Calculated properties

Q: What does EAM (force field) give for Au4Pd3 [I4/mmm]?
A: The cell volume (Z = 2) is 224.1 Å³.